Simulation summary

formula & symmetry & theory & remark & result \\
\hline
La2CoPN & No. 11 & r²SCAN & - & unit cell volume (10 atoms) 196.3 Å³ \\
C-type scandium(III) oxide & - & GGA-PBE & - & conventional cell volume 968.0 Å³; number of atoms in the cell 80 \\
Zr15SbO7N17 & No. 1 & r²SCAN & - & cell volume (Z = 1) 522.0 Å³ \\
BiP3Se2Te4 & No. 44 & MACE-MPA-0 (machine-learned potential) & - & cell volume 526.4 Å³; number of atoms in the cell 20 \\
Mo-Mn-Ga compound MoMnGa & No. 107 & r²SCAN & - & cell volume V 86.16 Å³; number of atoms in the cell 6; volume per atom 14.36 Å³ \\
alpha-Bi2SeO5 & - & r²SCAN+D3(BJ) & - & unit cell volume 1013 Å³; number of atoms in the cell 64 \\
ordered Mg0.2Cd0.4Hg0.4Se & No. 44 & PET-OMAD-S (machine-learned potential) & - & cell volume 559.8 Å³; number of atoms in the cell 20 \\
Ta-V-Fe-Co compound Ta2VFe2Co & No. 12 & GGA-PBEsol & - & volume of the conventional unit cell 153.7 Å³; number of formula units Z 2; volume per atom 12.80 Å³ \\
Ni-In-Sn compound Ni3In2Sn & No. 155 & r²SCAN+rVV10 & - & volume of the conventional unit cell (hexagonal axes) 610.9 Å³; number of atoms in the cell 36 \\
CsCl-type PdIn & - & GGA-PBEsol & - & volume of the conventional unit cell 34.14 Å³; number of formula units Z 1 \\
magnesium manganese selenide (MgMnSe2) & No. 115 & SCAN+rVV10 & - & unit cell volume (4 atoms) 102.0 Å³ \\
strontium lead oxide (Sr3PbO4) & No. 221 & WC & - & unit cell volume (Z = 1) 136.3 Å³ \\
vanadium niobium nitride (V2NbN3) & No. 174 & GGA-PBEsol & - & unit-cell volume (6 atoms) 59.33 Å³ \\
GeSc2Se2Te2 & No. 25 & GGA-PBE & - & cell volume 376.1 Å³; number of atoms in the cell 14 \\
hafnium zirconium aluminum nitride (HfZr2AlN4) & No. 119 & GGA-PBE & - & volume of the conventional unit cell 182.8 Å³; number of atoms in the cell 16 \\
Ti2CO2 & No. 119 & SevenNet-0+D3(BJ) (machine-learned potential) & doubtful: it relaxed to a cell whose proportions differ from the given one's by over 8% & unit cell volume (Z = 2) 112.5 Å³ \\